potassium triiodomercurate (space group Pm$\bar{3}$m) by r2SCAN -> unit cell volume 214.0 Å³, number of atoms in the cell 5
BiSnCs (space group P6$_{3}$mc) by HSE06 -> unit cell volume 263.8 Å³, number of formula units Z 2